First-principles data

Within r²SCAN+rVV10, Bi2 In1 Rb3 S6 in C2/m is found to have an energy above hull of 26 meV/atom, a cohesive energy of 3.38 eV/atom, a density of 4.98 g/cm³ and a formation energy with spin-orbit coupling of -0.930 eV/atom. Within r²SCAN+rVV10, Al1 Br5 K2 in I4mm is found to have an energy above hull of 75 meV/atom, a cohesive energy of 3.22 eV/atom and a density of 3.13 g/cm³.